| compound | space group | case | theory | remark | result |
|---|---|---|---|---|---|
| GaVO₄ (gallium vanadium oxide) | Cmcm | F(O), 8f site, fractional coordinates 0, 0.24, 0.03 | HSE | - | (+/0) defect level above the top of the valence band 2.58 eV; (+/0) defect level below the bottom of the conduction band 2.18 eV |
| Ta₄Ir₅Sb₅ (tantalum iridium antimonide) | I4̄ | hole transport | r2SCAN + SOC | The undoped crystal's own electrons and holes change the coefficient by 10 μV/K or more up to 10¹⁸ per cm³ at 900 K, and the second set's often at heavier doping and lower temperature too. Those values hang on the gap, and on giving electrons and holes the same relaxation time. HSE06 gives these bands a gap of 1.53 eV | maximum PF/τ at 300 K 14 ×10¹⁰ W/(m K² s); maximum PF/τ at 600 K 25 ×10¹⁰ W/(m K² s); maximum PF/τ at 900 K 32 ×10¹⁰ W/(m K² s) |
| Hf₂NbS₃Te₃ | P3m1 | - | rVV10 | - | E_f -1.02 eV per atom |
| intermetallic Ba₄ZnIn | P4/mmm | - | PET-MAD-S 1.6 (machine-learned potential) | - | wavenumber of the lowest-lying optical phonon at the Brillouin zone centre (negative if imaginary) 22.18 cm⁻¹ |
| Mg₆ZrO₈ (magnesium zirconium oxide) | Fm3̄m | T/K = 600 | r²SCAN | - | frequency below which phonons contribute 50% of κ_L in 100 nm grains 109 cm⁻¹; frequency below which phonons contribute 90% of κ_L in 100 nm grains 299 cm⁻¹ |
| dolomite-type BaSn(BO₃)₂ | - | - | r²SCAN | - | rms thermal displacement of Ba atoms parallel to c at 298 K 0.092 Å; u_rms of Ba perpendicular to c at 298 K 0.100 Å; rms thermal displacement of Sn atoms parallel to c at 298 K 0.088 Å; u_rms of Sn perpendicular to c at 298 K 0.065 Å; rms thermal displacement of B atoms parallel to c at 298 K 0.096 Å; u_rms of B perpendicular to c at 298 K 0.077 Å |
| intermetallic LuNi | Pnma | - | r²SCAN | - | occupation n_5d per Lu atom 2.2; DOS-weighted average of E − E_F over occupied Lu 5d states -2.29 eV; occupation n_4f per Lu atom 14; DOS-weighted average of E − E_F over occupied Lu 4f states -4.70 eV; occupation n_3d per Ni atom 8.9; DOS-weighted average of E − E_F over occupied Ni 3d states -1.95 eV |
| Pm3̄m Ca₃BiN(100) with a R3̄c IrF₃(101̄1) overlayer | - | - | r2SCAN+rVV10 with HSE06 band edges | - | ΔE_v (IrF₃ relative to Ca₃BiN) -2.40 eV; ΔE_c (IrF₃ relative to Ca₃BiN) 0.126 eV |
| Al₃Sc(111) on top of Nb-terminated 211 MAX-structured Nb₂AlC(0001) | - | - | r2SCAN+rVV10 | - | work of separation 3.91 J/m²; work of adhesion (capped at twice the metal surface energy) 3.00 J/m²; Young's contact angle 0 deg; interfacial separation 2.41 Å |
| hexagonal MoTe₂ | - | - | r2SCAN+rVV10 | - | average linear thermal expansion coefficient at 300 K 8.5 ×10⁻⁶ K⁻¹; mean α_L (300–1000 K) 8.7 ×10⁻⁶ K⁻¹; coefficient of thermal expansion at 300 K in the full quasiharmonic approximation 9.0 ×10⁻⁶ K⁻¹; mode-averaged Grüneisen parameter ⟨γ⟩ at T = 300 K 0.55; isochoric temperature derivative of pressure at 300 K 0.83 MPa/K; relative volume increase due to zero-point motion 0.23 % of volume |
| Li₃TaO₄ (lithium tantalum oxide) | I4/mmm | - | r2SCAN shifted to the HSE06 gap | - | index of refraction at 589 nm for light polarized perpendicular to the c-axis 1.97; n (E ∥ c, λ = 589 nm) 2.16 |
| Cmcm Pd₃S(001)/R3̄m As(0001) junction | - | - | r2SCAN+rVV10 | - | work of separation 1.56 J/m²; shortest nearest-neighbor distance across the interface 2.35 Å |